DFT results

Task: estimate the r2SCAN result for NiAs-type RhBi (space group P63/mmc).
Answer: volume of the conventional unit cell (4 atoms) 84.21 Å³

Q: What does PBEsol give for Pd2NiSi6 (space group I4/mmm)?
A: The cell volume V is 267.9 Å³, the number of atoms in the cell is 18 and the volume per atom is 14.88 Å³.

Q: What does PBE give for Li2TcO3 (space group C2/m, monoclinic)?
A: The cell volume V (24 atoms) is 217.0 Å³.

Q: What does PET-OMat-S+D3(BJ) (machine-learned potential) give for Ca2SeSO6 (space group Pmn21)?
A: The cell volume is 283.8 Å³ and the number of formula units Z is 2.

Task: estimate the HSE06 result for Cu2FeF6 (space group C2/c).
Answer: unit-cell volume 582.1 Å³ and number of formula units Z 4

Task: estimate the r2SCAN+U result for orthorhombic perovskite TbFeO3.
Answer: unit cell volume 227.0 Å³ and number of atoms in the cell 20

Q: What does r2SCAN give for Sc3SnN (space group Pm-3m, cubic)?
A: The unit cell volume (5 atoms) is 87.80 Å³.

Task: estimate the r2SCAN result for HfZr4NbN6 (space group Cm, monoclinic).
Answer: volume of the conventional unit cell 281.9 Å³, number of formula units Z 2 and volume per atom 11.75 Å³

Q: What does EAM (force field) give for Co2PdPt (space group P-1, triclinic)?
A: The unit-cell volume is 102.4 Å³ and the number of atoms in the cell is 8.

Q: What does r2SCAN give for Hf3Pt2FeAl3 (space group P-62m, hexagonal)?
A: The cell volume (9 atoms) is 151.1 Å³.

Task: estimate the optPBE-vdW result for SnS2 (space group Fd-3m).
Answer: cell volume V (48 atoms) 1170 Å³ and volume per atom 24.38 Å³

Q: What does r2SCAN give for Ca4Ag2In (space group P6_3/mmc, hexagonal)?
A: The cell volume V is 397.7 Å³ and the number of atoms in the cell is 14.

Q: What does PET-OMat-S (machine-learned potential) give for δ′-NbN?
A: The volume of the conventional unit cell is 44.53 Å³ and the number of formula units Z is 2.

Q: What does optB88-vdW give for rhombohedral BaTiO3 (space group R3m, rhombohedral)?
A: The unit cell volume (hexagonal axes, Z = 3) is 199.0 Å³.

Q: What does PBEsol give for zinc-blende AlP?
A: The unit cell volume (Z = 4) is 163.8 Å³.

Q: What does r2SCAN+rVV10 give for Cr2Te2Cl (space group Pnma, orthorhombic)?
A: The unit-cell volume (Z = 4) is 473.8 Å³.

Task: estimate the PBE result for Na3LiI4 (space group P-43m).
Answer: cell volume V 339.8 Å³ and number of atoms in the cell 8

Task: estimate the r2SCAN+D3(BJ)-ATM result for Zn2GeSiN4 (space group I-4, tetragonal).
Answer: cell volume V 171.0 Å³, number of atoms in the cell 16 and volume per atom 10.69 Å³

Task: estimate the MACE-MPA-0+D3(BJ) (machine-learned potential) result for TiSi3O8 (space group P2/m, monoclinic).
Answer: unit-cell volume (Z = 1) 102.1 Å³ and volume per atom 8.512 Å³

Q: What does rigid-ion Morse (force field) give for Sr2ZrTiO6 (space group Fm-3m, cubic)?
A: The cell volume V is 525.8 Å³ and the number of formula units Z is 4.

Task: estimate the PET-OMAD-S (machine-learned potential) result for Ge9C5 (space group R3m, rhombohedral).
Answer: volume of the conventional unit cell (hexagonal axes) 607.4 Å³ and number of atoms in the cell 42

Q: What does r2SCAN give for AgGaSeTe (space group I2_12_12_1, orthorhombic)?
A: The conventional cell volume is 442.6 Å³ and the number of atoms in the cell is 16.

Q: What does r2SCAN give for β-NaAlO2?
A: The cell volume (Z = 4) is 196.3 Å³ and the volume per atom is 12.27 Å³.

Task: estimate the PBE result for Tl2FeF5 (space group Cmc2_1, orthorhombic).
Answer: unit cell volume 656.0 Å³, number of atoms in the cell 32 and volume per atom 20.50 Å³

Q: What does PBEsol give for La2AlTe (space group R-3m)?
A: The volume of the unit cell (hexagonal axes) is 383.5 Å³ and the number of atoms in the cell is 12.

Q: What does r2SCAN give for Ba2Pt4AgGa3 (space group P-4m2, tetragonal)?
A: The unit cell volume (Z = 1) is 213.2 Å³.

Task: estimate the PBE result for FeNi2 (space group Fmmm).
Answer: unit cell volume (Z = 4) 134.0 Å³

Q: What does PBEsol give for BiGaPSb (space group Pmm2, orthorhombic)?
A: The unit cell volume (4 atoms) is 107.2 Å³.

Task: estimate the TM result for Pt7Ag (space group Fm-3m, cubic).
Answer: volume of the conventional unit cell (Z = 4) 485.5 Å³

Task: estimate the PBEsol result for Al2Si2O7 (space group C2/m).
Answer: volume of the unit cell 215.6 Å³ and number of formula units Z 2

Task: estimate the HSE06 result for AgAlSe2 (space group P-4m2, tetragonal).
Answer: cell volume (Z = 1) 98.90 Å³ and volume per atom 24.73 Å³

Q: What does EAM (force field) give for WCoPt2 (space group P4/mmm, tetragonal) (remark: not the ground state)?
A: The volume of the unit cell (Z = 1) is 58.26 Å³.